formula	symmetry	functional	result
BaSrHfZrO6	No. 216	SevenNet-0+D3(BJ) (machine-learned potential)	conventional cell volume 583.2 Å³; number of formula units Z 4
ZnTe	F-43m	PET-OMat-S (machine-learned potential)	conventional cell volume 236.4 Å³; number of atoms in the cell 8
SnZn3Se3Te	No. 156	r2SCAN+rVV10	conventional cell volume 211.4 Å³; number of formula units Z 1
Ti3Ni4	No. 139	HSE12s	conventional cell volume (Z = 2) 179.8 Å³
PdCuIn4	No. 123	r2SCAN meta-GGA	conventional cell volume (Z = 1) 127.9 Å³
CPb3	No. 6	r2SCAN+rVV10	conventional cell volume 342.7 Å³; number of formula units Z 3
La3Tl5	No. 63	r2SCAN meta-GGA	conventional cell volume 965.4 Å³; number of formula units Z 4
Y(OH)Se	No. 156	r2SCAN+rVV10	conventional cell volume (4 atoms) 58.76 Å³; volume per atom 14.69 Å³
TiMo2Ga2	No. 127	DFT (PBEsol)	conventional cell volume (10 atoms) 150.5 Å³
Sc4Hf3O12	No. 1	r2SCAN meta-GGA	conventional cell volume (19 atoms) 219.3 Å³
Au2Al3Zn	No. 224	optB88-vdW	conventional cell volume (Z = 2) 223.7 Å³
lithium metatantalate	No. 221	PET-MAD-S 1.6 (machine-learned potential)	conventional cell volume 60.72 Å³; number of atoms in the cell 5
manganese disulphide	No. 58	r2SCAN+rVV10	conventional cell volume 111.0 Å³; number of formula units Z 2; volume per atom 18.50 Å³
FeCo2AlC	No. 123	r2SCAN meta-GGA	conventional cell volume (Z = 1) 52.63 Å³
Na2YCuI5Br	No. 1	HSE06 hybrid DFT	conventional cell volume 378.7 Å³; number of atoms in the cell 10
Au2HgSn	No. 187	DFT-LDA	conventional cell volume 260.4 Å³; number of formula units Z 3; volume per atom 21.70 Å³
WC-type hafnium monosulfide	-	r2SCAN meta-GGA	conventional cell volume 34.24 Å³; number of atoms in the cell 2
ZrH3	P63/mmc	r2SCAN meta-GGA	conventional cell volume 60.88 Å³; number of formula units Z 2; volume per atom 7.610 Å³
SrCo2N2	I4/mcm	PET-OMat-S (machine-learned potential)	conventional cell volume 309.0 Å³; number of atoms in the cell 20
CuZn23Mo7TcN32	No. 1	r2SCANh	conventional cell volume 770.6 Å³; number of formula units Z 1
InSnSb2	No. 166	LAK	conventional cell volume (hexagonal axes, 12 atoms) 369.6 Å³
CsLuCdS3	No. 63	MACE-MPA-0 (machine-learned potential)	conventional cell volume (Z = 4) 698.4 Å³
Al4PAs3	Amm2	DFT-LDA	conventional cell volume 347.5 Å³; number of formula units Z 2; volume per atom 21.72 Å³
Zr2Ir2Si	No. 15	DFT (PBE)	conventional cell volume (Z = 4) 348.0 Å³
Ac2Ti2O7	No. 227	r2SCAN meta-GGA	conventional cell volume (88 atoms) 1202 Å³
double perovskite Sr2GdSbO6	-	r2SCAN meta-GGA	conventional cell volume 286.6 Å³; number of formula units Z 2
Y6GeTe2Se3	No. 12	r2SCAN+rVV10	conventional cell volume 618.7 Å³; number of atoms in the cell 24
HfPd2Cu	No. 123	BEEF-vdW	conventional cell volume 64.18 Å³; number of atoms in the cell 4
SiSn	P63mc	PET-OMat-S (machine-learned potential)	conventional cell volume (4 atoms) 112.0 Å³
W2TiRuO8	No. 6	DFT (PBE)	conventional cell volume (12 atoms) 133.2 Å³; volume per atom 11.10 Å³
SnC2N4	Pn-3m	HSE06 hybrid DFT	conventional cell volume (14 atoms) 384.9 Å³
Mg4ZrAg5	No. 123	DFT (PBEsol)	conventional cell volume (10 atoms) 179.9 Å³